Calculated properties

monoclinic C7H5CdN3S2 (P2_1/c) by r2SCAN+rVV10 → calculated least direct gap slope with log volume 1.31 eV, hydrostatic bulk modulus 14.5 GPa